DFT results

| compound | symmetry | method | remark | result |
|---|---|---|---|---|
| AgPb2IrO6 | R3 | DFT-r2SCAN | - | energy above the convex hull 67 meV atom⁻¹; cohesive energy E_c 4.13 eV per atom; density of states at the Fermi level 0.22 per eV per atom; unrenormalized Sommerfeld coefficient γ_0 5.1 mJ/(mol K²); mass density 9.51 g/cm3; heat of formation with spin-orbit effects included -0.812 eV per atom |
| SrAg3Ga | I4mm | DFT-r2SCAN | - | energy above the convex hull 62 meV atom⁻¹; cohesive energy E_c 2.88 eV per atom; density of states at the Fermi level 0.45 per eV per atom; unrenormalized Sommerfeld coefficient γ_0 5.30 mJ/(mol K²); mass density 7.06 g/cm3 |
| ScSn | Pnma | DFT-r2SCAN | - | energy above the convex hull 67 meV atom⁻¹; cohesive energy E_c 4.27 eV per atom; density of states at the Fermi level 0.50 per eV per atom; unrenormalized Sommerfeld coefficient γ_0 2.36 mJ/(mol K²); mass density 5.72 g/cm3; heat of formation with spin-orbit effects included -0.630 eV per atom |
| La4Zn3Bi8 | I-42m | r²SCAN+rVV10 | - | energy above the convex hull 21 meV atom⁻¹; cohesive energy E_c 3.53 eV per atom; density of states at the Fermi level 0.26 per eV per atom; unrenormalized Sommerfeld coefficient γ_0 9.3 mJ/(mol K²); mass density 9.23 g/cm3; heat of formation with spin-orbit effects included -0.690 eV per atom |
| Sc2Zr4In3N3 | C2/c | DFT-r2SCAN | - | energy above the convex hull 8 meV atom⁻¹; cohesive energy E_c 5.65 eV per atom; density of states at the Fermi level 0.25 per eV per atom; unrenormalized Sommerfeld coefficient γ_0 7.1 mJ/(mol K²); mass density 6.69 g/cm3 |
| Sc6AsTe3Se2 | C2/m | DFT-r2SCAN | - | energy above the convex hull 42 meV atom⁻¹; cohesive energy E_c 4.79 eV per atom; density of states at the Fermi level 0.49 per eV per atom; unrenormalized Sommerfeld coefficient γ_0 13.9 mJ/(mol K²); mass density 5.35 g/cm3; heat of formation with spin-orbit effects included -1.542 eV per atom |
| Hf2CN | R-3m | DFT-r2SCAN | - | energy above the convex hull 9 meV atom⁻¹; cohesive energy E_c 7.84 eV per atom; density of states at the Fermi level 0.22 per eV per atom; unrenormalized Sommerfeld coefficient γ_0 2.08 mJ/(mol K²); mass density 13.19 g/cm3; heat of formation with spin-orbit effects included -1.555 eV per atom |
| ScCu9Sn2 | R-3m | DFT-r2SCAN | - | energy above the convex hull 91 meV atom⁻¹; cohesive energy E_c 3.86 eV per atom; density of states at the Fermi level 0.50 per eV per atom; unrenormalized Sommerfeld coefficient γ_0 14.0 mJ/(mol K²); mass density 8.31 g/cm3; heat of formation with spin-orbit effects included -0.060 eV per atom |
| Nd2Ir3Ge5 | Ibam | DFT-r2SCAN | 4f levels left out | energy above the convex hull 0.0 meV atom⁻¹; density of states at the Fermi level 0.35 per eV per atom; unrenormalized Sommerfeld coefficient γ_0 8.1 mJ/(mol K²); mass density 11.03 g/cm3; heat of formation with spin-orbit effects included -0.806 eV per atom |
| La2Ir4CuGe3 | P-4m2 | DFT-r2SCAN | - | energy above the convex hull 19 meV atom⁻¹; cohesive energy E_c 5.95 eV per atom; density of states at the Fermi level 0.50 per eV per atom; unrenormalized Sommerfeld coefficient γ_0 11.7 mJ/(mol K²); mass density 11.97 g/cm3; heat of formation with spin-orbit effects included -0.750 eV per atom |
| VPd3Pt3 | P63/m | DFT-r2SCAN | - | energy above the convex hull 27 meV atom⁻¹; cohesive energy E_c 5.14 eV per atom; density of states at the Fermi level 0.71 per eV per atom; unrenormalized Sommerfeld coefficient γ_0 11.69 mJ/(mol K²); mass density 15.39 g/cm3; heat of formation with spin-orbit effects included -0.278 eV per atom |
| YMgPdAu | F-43m | DFT-r2SCAN | - | energy above the convex hull 46 meV atom⁻¹; cohesive energy E_c 4.13 eV per atom; density of states at the Fermi level 0.57 per eV per atom; unrenormalized Sommerfeld coefficient γ_0 5.40 mJ/(mol K²); mass density 8.76 g/cm3; heat of formation with spin-orbit effects included -0.801 eV per atom |
| VNi4Pt | F-43m | DFT-r2SCAN | - | energy above the convex hull 83 meV atom⁻¹; cohesive energy E_c 5.00 eV per atom; density of states at the Fermi level 0.57 per eV per atom; unrenormalized Sommerfeld coefficient γ_0 8.10 mJ/(mol K²); mass density 11.44 g/cm3; heat of formation with spin-orbit effects included -0.168 eV per atom |
| LaCu9Al2 | I41/amd | DFT-r2SCAN | - | energy above the convex hull 33 meV atom⁻¹; cohesive energy E_c 4.04 eV per atom; density of states at the Fermi level 0.50 per eV per atom; unrenormalized Sommerfeld coefficient γ_0 14.2 mJ/(mol K²); mass density 7.49 g/cm3 |
| Cr2Rh3Ir3 | P-6m2 | DFT-r2SCAN | - | energy above the convex hull 30 meV atom⁻¹; cohesive energy E_c 5.76 eV per atom; density of states at the Fermi level 0.89 per eV per atom; unrenormalized Sommerfeld coefficient γ_0 16.72 mJ/(mol K²); mass density 15.1 g/cm3; heat of formation with spin-orbit effects included -0.177 eV per atom |
| Ba2MgAg3Bi4 | P-4m2 | r²SCAN+rVV10 | - | energy above the convex hull 23 meV atom⁻¹; cohesive energy E_c 3.15 eV per atom; density of states at the Fermi level 0.11 per eV per atom; unrenormalized Sommerfeld coefficient γ_0 2.7 mJ/(mol K²); mass density 8.25 g/cm3; heat of formation with spin-orbit effects included -0.526 eV per atom |
| LuRhAl | Pnma | DFT-r2SCAN | - | energy above the convex hull 0.0 meV atom⁻¹; cohesive energy E_c 5.44 eV per atom; density of states at the Fermi level 0.49 per eV per atom; unrenormalized Sommerfeld coefficient γ_0 3.51 mJ/(mol K²); mass density 9.29 g/cm3 |
| Ca2NiAs2 | Cmc21 | DFT-r2SCAN | - | energy above the convex hull 90 meV atom⁻¹; cohesive energy E_c 3.89 eV per atom; density of states at the Fermi level 0.46 per eV per atom; unrenormalized Sommerfeld coefficient γ_0 5.35 mJ/(mol K²); mass density 4.25 g/cm3 |
| Ti2PdPt3 | Cmmm | DFT-r2SCAN | - | energy above the convex hull 54 meV atom⁻¹; cohesive energy E_c 5.97 eV per atom; density of states at the Fermi level 0.54 per eV per atom; unrenormalized Sommerfeld coefficient γ_0 7.56 mJ/(mol K²); mass density 14.41 g/cm3; heat of formation with spin-orbit effects included -0.871 eV per atom |
| Ba2InGe | Amm2 | DFT-r2SCAN | - | energy above the convex hull 28 meV atom⁻¹; cohesive energy E_c 3.23 eV per atom; density of states at the Fermi level 0.45 per eV per atom; unrenormalized Sommerfeld coefficient γ_0 4.24 mJ/(mol K²); mass density 5.14 g/cm3 |
| Zr4Co2N | Fd-3m | DFT-r2SCAN | - | energy above the convex hull 55 meV atom⁻¹; cohesive energy E_c 6.01 eV per atom; density of states at the Fermi level 0.52 per eV per atom; unrenormalized Sommerfeld coefficient γ_0 8.61 mJ/(mol K²); mass density 7.33 g/cm3 |
| La3Zn3In2 | Cmcm | DFT-r2SCAN | - | energy above the convex hull 48 meV atom⁻¹; cohesive energy E_c 3.12 eV per atom; density of states at the Fermi level 0.63 per eV per atom; unrenormalized Sommerfeld coefficient γ_0 11.84 mJ/(mol K²); mass density 6.73 g/cm3 |
| Mg2Au2In | P4/mbm | DFT-r2SCAN | - | energy above the convex hull 30 meV atom⁻¹; cohesive energy E_c 3.03 eV per atom; density of states at the Fermi level 0.27 per eV per atom; unrenormalized Sommerfeld coefficient γ_0 3.15 mJ/(mol K²); mass density 9.50 g/cm3; heat of formation with spin-orbit effects included -0.502 eV per atom |
| Ca2Ag3In5 | Cmc21 | DFT-r2SCAN | - | energy above the convex hull 29 meV atom⁻¹; cohesive energy E_c 2.83 eV per atom; density of states at the Fermi level 0.36 per eV per atom; unrenormalized Sommerfeld coefficient γ_0 8.4 mJ/(mol K²); mass density 6.86 g/cm3 |